Computed values

- NbAl2 (space group P6/mmm): r2SCAN lowest optical-branch frequency at the BZ center (negative for an imaginary mode) 112.0 cm⁻¹